First-principles data

compound, symmetry, system, theory, remark, result
CdAuSb, "F-43m, cubic", positive charge carriers (holes), r2SCAN + spin-orbit coupling, "The undoped crystal's own electrons and holes change the coefficient by 10 μV/K or more up to 10²¹ per cm³ at 300 K, up to 10²¹ at 600 K and up to 10²¹ at 900 K, and the second set's often at heavier doping and lower temperature too. Those values hang on the overlap, and on giving electrons and holes the same relaxation time. r2SCAN can close a real gap. HSE06 gives these bands no gap", 600 K Seebeck coefficient when doped to 1e+18 carriers per cubic centimeter 2 uV/K; 600 K Seebeck coefficient when doped to 1e+19 carriers per cubic centimeter 2 uV/K; 600 K Seebeck coefficient when doped to 1e+20 carriers per cubic centimeter 2 uV/K; 600 K Seebeck coefficient when doped to 1e+21 carriers per cubic centimeter 5 uV/K
tetragonal Lu2Ge2O7, -, n-type carriers, HSE06 + spin-orbit coupling, -, 600 K Seebeck coefficient when doped to 1e+18 carriers per cubic centimeter -469 uV/K; 600 K Seebeck coefficient when doped to 1e+19 carriers per cubic centimeter -274 uV/K; 600 K Seebeck coefficient when doped to 1e+20 carriers per cubic centimeter -108 uV/K
rhombohedral AlBiO3, -, n-type carriers, r2SCAN + spin-orbit coupling, -, 600 K Seebeck coefficient when doped to 1e+18 carriers per cubic centimeter -586 uV/K; 600 K Seebeck coefficient when doped to 1e+19 carriers per cubic centimeter -388 uV/K; 600 K Seebeck coefficient when doped to 1e+20 carriers per cubic centimeter -199 uV/K; 600 K Seebeck coefficient when doped to 1e+21 carriers per cubic centimeter -63 uV/K
Mg5BaSi3, "Cmcm, orthorhombic", positive charge carriers (holes), HSE06 + spin-orbit coupling, -, 600 K Seebeck coefficient when doped to 1e+18 carriers per cubic centimeter 8 uV/K; 600 K Seebeck coefficient when doped to 1e+19 carriers per cubic centimeter 52 uV/K; 600 K Seebeck coefficient when doped to 1e+20 carriers per cubic centimeter 155 uV/K; 600 K Seebeck coefficient when doped to 1e+21 carriers per cubic centimeter 59 uV/K
InSr, "Fdd2, orthorhombic", n-type carriers, r2SCAN + spin-orbit coupling, "The undoped crystal's own electrons and holes change the coefficient by 10 μV/K or more up to 10²⁰ per cm³ at 300 K, up to 10²⁰ at 600 K and up to 10²¹ at 900 K, and the second set's often at heavier doping and lower temperature too. Those values hang on the overlap, and on giving electrons and holes the same relaxation time. r2SCAN can close a real gap. HSE06 gives these bands no gap", 600 K Seebeck coefficient when doped to 1e+18 carriers per cubic centimeter -65 uV/K; 600 K Seebeck coefficient when doped to 1e+19 carriers per cubic centimeter -66 uV/K; 600 K Seebeck coefficient when doped to 1e+20 carriers per cubic centimeter -76 uV/K; 600 K Seebeck coefficient when doped to 1e+21 carriers per cubic centimeter -76 uV/K
Lu2Sn2O7, Fd-3m, electrons, HSE06 + spin-orbit coupling, -, 600 K Seebeck coefficient when doped to 1e+18 carriers per cubic centimeter -443 uV/K; 600 K Seebeck coefficient when doped to 1e+19 carriers per cubic centimeter -249 uV/K; 600 K Seebeck coefficient when doped to 1e+20 carriers per cubic centimeter -91 uV/K
MgHg3Te4, I-42m, holes, HSE06 + spin-orbit coupling, -, 600 K Seebeck coefficient when doped to 1e+18 carriers per cubic centimeter 534 uV/K; 600 K Seebeck coefficient when doped to 1e+19 carriers per cubic centimeter 353 uV/K; 600 K Seebeck coefficient when doped to 1e+20 carriers per cubic centimeter 170 uV/K; 600 K Seebeck coefficient when doped to 1e+21 carriers per cubic centimeter 60 uV/K
V2Tl4O7, "P-3m1, trigonal", positive charge carriers (holes), HSE06 + spin-orbit coupling, -, 600 K Seebeck coefficient when doped to 1e+18 carriers per cubic centimeter 535 uV/K; 600 K Seebeck coefficient when doped to 1e+19 carriers per cubic centimeter 339 uV/K; 600 K Seebeck coefficient when doped to 1e+20 carriers per cubic centimeter 161 uV/K; 600 K Seebeck coefficient when doped to 1e+21 carriers per cubic centimeter 62 uV/K
BaAl(BO3)F2, P-62c, electrons, HSE06 + spin-orbit coupling, -, 600 K Seebeck coefficient when doped to 1e+18 carriers per cubic centimeter -480 uV/K; 600 K Seebeck coefficient when doped to 1e+19 carriers per cubic centimeter -284 uV/K; 600 K Seebeck coefficient when doped to 1e+20 carriers per cubic centimeter -114 uV/K
Pb2TeO5, "C2/c, monoclinic", n-type carriers, r2SCAN + spin-orbit coupling, -, 600 K Seebeck coefficient when doped to 1e+18 carriers per cubic centimeter -556 uV/K; 600 K Seebeck coefficient when doped to 1e+19 carriers per cubic centimeter -359 uV/K; 600 K Seebeck coefficient when doped to 1e+20 carriers per cubic centimeter -178 uV/K; 600 K Seebeck coefficient when doped to 1e+21 carriers per cubic centimeter -73 uV/K
Ta4Co5As5, I-4, electrons, r2SCAN + spin-orbit coupling, "The undoped crystal's own electrons and holes change the coefficient by 10 μV/K or more up to 10¹⁸ per cm³ at 900 K, and the second set's often at heavier doping and lower temperature too. Those values hang on the gap, and on giving electrons and holes the same relaxation time. r2SCAN usually makes a gap too narrow. HSE06 gives these bands a gap of 1.81 eV", 600 K Seebeck coefficient when doped to 1e+18 carriers per cubic centimeter -780 uV/K; 600 K Seebeck coefficient when doped to 1e+19 carriers per cubic centimeter -582 uV/K; 600 K Seebeck coefficient when doped to 1e+20 carriers per cubic centimeter -384 uV/K; 600 K Seebeck coefficient when doped to 1e+21 carriers per cubic centimeter -190 uV/K
SnZnAg2S4, "I-4, tetragonal", positive charge carriers (holes), HSE06 + spin-orbit coupling, -, 600 K Seebeck coefficient when doped to 1e+18 carriers per cubic centimeter 650 uV/K; 600 K Seebeck coefficient when doped to 1e+19 carriers per cubic centimeter 453 uV/K; 600 K Seebeck coefficient when doped to 1e+20 carriers per cubic centimeter 268 uV/K; 600 K Seebeck coefficient when doped to 1e+21 carriers per cubic centimeter 123 uV/K
MgPTe3, C2/m, holes, r2SCAN + spin-orbit coupling, "The undoped crystal's own electrons and holes change the coefficient by 10 μV/K or more up to 10¹⁸ per cm³ at 900 K, and the second set's often at heavier doping and lower temperature too. Those values hang on the gap, and on giving electrons and holes the same relaxation time. r2SCAN usually makes a gap too narrow. HSE06 gives these bands a gap of 1.44 eV", 600 K Seebeck coefficient when doped to 1e+18 carriers per cubic centimeter 651 uV/K; 600 K Seebeck coefficient when doped to 1e+19 carriers per cubic centimeter 453 uV/K; 600 K Seebeck coefficient when doped to 1e+20 carriers per cubic centimeter 260 uV/K; 600 K Seebeck coefficient when doped to 1e+21 carriers per cubic centimeter 93 uV/K
Mg2Al2Se5, P-3m1, holes, r2SCAN + spin-orbit coupling, -, 600 K Seebeck coefficient when doped to 1e+18 carriers per cubic centimeter 580 uV/K; 600 K Seebeck coefficient when doped to 1e+19 carriers per cubic centimeter 384 uV/K; 600 K Seebeck coefficient when doped to 1e+20 carriers per cubic centimeter 207 uV/K; 600 K Seebeck coefficient when doped to 1e+21 carriers per cubic centimeter 107 uV/K
HoNaSe2, "R-3m, rhombohedral", positive charge carriers (holes), r2SCAN + spin-orbit coupling, -, 600 K Seebeck coefficient when doped to 1e+18 carriers per cubic centimeter 587 uV/K; 600 K Seebeck coefficient when doped to 1e+19 carriers per cubic centimeter 391 uV/K; 600 K Seebeck coefficient when doped to 1e+20 carriers per cubic centimeter 215 uV/K; 600 K Seebeck coefficient when doped to 1e+21 carriers per cubic centimeter 86 uV/K
Pt3MgO6, "Cmmm, orthorhombic", n-type carriers, r2SCAN + spin-orbit coupling, "The undoped crystal's own electrons and holes change the coefficient by 10 μV/K or more up to 10²⁰ per cm³ at 600 K and up to 10²⁰ at 900 K, and the second set's often at heavier doping and lower temperature too. Those values, of which some even have their sign reversed, hang on the gap, and on giving electrons and holes the same relaxation time. r2SCAN usually makes a gap too narrow. HSE06 gives these bands a gap of 1.21 eV", 600 K Seebeck coefficient when doped to 1e+18 carriers per cubic centimeter 309 uV/K; 600 K Seebeck coefficient when doped to 1e+19 carriers per cubic centimeter 38 uV/K; 600 K Seebeck coefficient when doped to 1e+20 carriers per cubic centimeter -381 uV/K; 600 K Seebeck coefficient when doped to 1e+21 carriers per cubic centimeter -205 uV/K
BaB6, Pm-3m, holes, HSE06 + spin-orbit coupling, -, 600 K Seebeck coefficient when doped to 1e+18 carriers per cubic centimeter 156 uV/K; 600 K Seebeck coefficient when doped to 1e+19 carriers per cubic centimeter 383 uV/K; 600 K Seebeck coefficient when doped to 1e+20 carriers per cubic centimeter 215 uV/K; 600 K Seebeck coefficient when doped to 1e+21 carriers per cubic centimeter 87 uV/K
SrNiF6, R-3m, holes, r2SCAN+U + spin-orbit coupling, -, 600 K Seebeck coefficient when doped to 1e+18 carriers per cubic centimeter 779 uV/K; 600 K Seebeck coefficient when doped to 1e+19 carriers per cubic centimeter 581 uV/K; 600 K Seebeck coefficient when doped to 1e+20 carriers per cubic centimeter 384 uV/K; 600 K Seebeck coefficient when doped to 1e+21 carriers per cubic centimeter 200 uV/K
ZnBaPF, "P4/nmm, tetragonal", n-type carriers, HSE06 + spin-orbit coupling, -, 600 K Seebeck coefficient when doped to 1e+18 carriers per cubic centimeter -466 uV/K; 600 K Seebeck coefficient when doped to 1e+19 carriers per cubic centimeter -272 uV/K; 600 K Seebeck coefficient when doped to 1e+20 carriers per cubic centimeter -98 uV/K
Bi4GeSe7, "P-3m1, trigonal", positive charge carriers (holes), r2SCAN + spin-orbit coupling, "The undoped crystal's own electrons and holes change the coefficient by 10 μV/K or more up to 10¹⁸ per cm³ at 300 K, up to 10¹⁹ at 600 K and up to 10²⁰ at 900 K, and the second set's often at heavier doping and lower temperature too. Those values, of which some even have their sign reversed, hang on the gap, and on giving electrons and holes the same relaxation time. r2SCAN usually makes a gap too narrow. HSE06 gives these bands a gap of 0.23 eV", 600 K Seebeck coefficient when doped to 1e+19 carriers per cubic centimeter 215 uV/K; 600 K Seebeck coefficient when doped to 1e+20 carriers per cubic centimeter 225 uV/K; 600 K Seebeck coefficient when doped to 1e+21 carriers per cubic centimeter 88 uV/K
PdBr2, C2/c, holes, HSE06 + spin-orbit coupling, -, 600 K Seebeck coefficient when doped to 1e+18 carriers per cubic centimeter 658 uV/K; 600 K Seebeck coefficient when doped to 1e+19 carriers per cubic centimeter 460 uV/K; 600 K Seebeck coefficient when doped to 1e+20 carriers per cubic centimeter 267 uV/K; 600 K Seebeck coefficient when doped to 1e+21 carriers per cubic centimeter 117 uV/K
AlCuSeS, "Cc, monoclinic", positive charge carriers (holes), HSE06 + spin-orbit coupling, -, 600 K Seebeck coefficient when doped to 1e+18 carriers per cubic centimeter 630 uV/K; 600 K Seebeck coefficient when doped to 1e+19 carriers per cubic centimeter 434 uV/K; 600 K Seebeck coefficient when doped to 1e+20 carriers per cubic centimeter 255 uV/K; 600 K Seebeck coefficient when doped to 1e+21 carriers per cubic centimeter 140 uV/K
NbOI3, C2, electrons, HSE06 + spin-orbit coupling, -, 600 K Seebeck coefficient when doped to 1e+18 carriers per cubic centimeter -739 uV/K; 600 K Seebeck coefficient when doped to 1e+19 carriers per cubic centimeter -540 uV/K; 600 K Seebeck coefficient when doped to 1e+20 carriers per cubic centimeter -341 uV/K; 600 K Seebeck coefficient when doped to 1e+21 carriers per cubic centimeter -137 uV/K
Bi2ErO4Br, "P4/mmm, tetragonal", n-type carriers, r2SCAN + spin-orbit coupling, -, 600 K Seebeck coefficient when doped to 1e+18 carriers per cubic centimeter -431 uV/K; 600 K Seebeck coefficient when doped to 1e+19 carriers per cubic centimeter -239 uV/K; 600 K Seebeck coefficient when doped to 1e+20 carriers per cubic centimeter -86 uV/K